We ran HSE12s on a Pt-for-Pd substitution (13-fold site) in B1 La2 Pd4 Rh2 (P4/mmm) (1 of 16 replaced) (remark: doubtful) and found that its electronic DOS in a window of about ±0.4 eV centered on the Fermi energy is 0.146 states/eV per atom.
When Cu2 Ge1 Mn1 Se3 Te1 (Cm) is calculated with HSEsol, the net magnetization is 0.62 μB per atom.
When a Hf3Ge2/Ge(110) Schottky contact is calculated with r²SCAN with HSE06 band edges, the φBn is 0.40 eV and the φBp is 0.25 eV.
We ran HSE on Ag3 As7 Sn1 (P2_1/m) and found that its lattice thermal conductivity κa at 300 K (Boltzmann transport, HSE06 hybrid functional) is 2.52 W m-1 K-1, its HSE06-BTE κl ∥ b at 300 K is 2.26 W m-1 K-1, its HSE06 lattice thermal conductivity κ_lat in the c direction at 300 K from the phonon Boltzmann equation is 2.02 W m-1 K-1, its MFP below which phonons contribute 50% of κ_lat at 300 K (HSE06, BTE) is 57.1 nm, its HSE06-BTE average κ_lat at 300 K with no isotope scattering is 2.27 W m-1 K-1 and its four-phonon scattering fraction for heat-carrying phonons at 300 K (BTE, HSE06) is 9.0 %.
When Cs2 La1 Np1 Se4 (P-3m1) is calculated with r²SCAN+rVV10, the energy above the convex hull is 1 meV/atom, the energy of cohesion is 4.64 eV atom⁻¹, the calculated density is 5.71 g/cm^3 and the SOC-corrected formation energy is -1.923 eV atom⁻¹.
When B2 NiAl (Pm-3m) is calculated with r²SCAN, the average on-site force constant of Ni is 112 N/m and the average on-site force constant of Al is 156 N/m.
When B-V2O5 (C2/c) is calculated with HSE, the calculated electronic band gap is 2.63 eV. Experiment gives V2O5 (Pmmn) a band gap of 2.35 eV.
We ran r²SCAN+U and HSE06 on Mg14 Mn1 Ni1 O16 (Pmmm) and found that its vibrational frequency with the highest IR intensity is 388 cm⁻¹, its intensity of the strongest infrared line is 5942 km/mol, its total intensity of the IR-active modes is 19172 km/mol and its max. polar LO freq. is 709 cm⁻¹.
When a dilute Si solute in MoRu7 (P-6m2) is calculated with r²SCAN (remark: it replaces Ru; with a chemical potential of -0.02 eV for the replaced atom), the enthalpy of solution from the pure element is -0.61 eV.
We ran r²SCAN+rVV10 on a-SiTeS (atomic ratio Si:Te:S = 46:31:23) (remark: a learned potential made the glass) and found that its mean Born charge of S is -1.68 e, its mean Born charge of Si is 1.41 e and its mean Born charge of Te is -0.85 e.
When ordered BaZnSn0.5Si0.5 (P-6m2) is calculated with r²SCAN, the ε1 at 633 nm is 1.1 and the imaginary part of the dielectric constant at a wavelength of 633 nm is 13.
We ran r²SCAN with HSE06 band edges on Si on C's site in 3C-SiC (F-43m) (in the growth that favours it most) and found that its formation energy for EF in the middle of the band gap is 3.71 eV.